cubic NaBaZrNbO₆ (#216); PBEsol; lowest q = 0 optical phonon frequency ν_opt (minus sign if imaginary): -60.18 cm-1; direction-averaged optical dielectric constant: 5.256; long-wavelength index of refraction (isotropic average): 2.293; refractive index difference n_e − n_o: 0.000
Cu3In2Te2 (R-3m); PBEsol; lowest q = 0 optical phonon frequency ν_opt (minus sign if imaginary): -32.26 cm-1
tetragonal LaIrSiC (#129); PBEsol; lowest q = 0 optical phonon frequency ν_opt (minus sign if imaginary): 83.61 cm-1; ab-plane electron-phonon resistivity at 300 K: 33.02 μΩ cm; phonon-limited resistivity along the c axis at 300 K: 22.11 μΩ cm; electron-phonon coupling constant λ: 0.178; electronic mean free path ℓ at 300 K: 17.17 nm
orthorhombic SnCl₃Br (#31); rVV10; lowest q = 0 optical phonon frequency ν_opt (minus sign if imaginary): 25.58 cm-1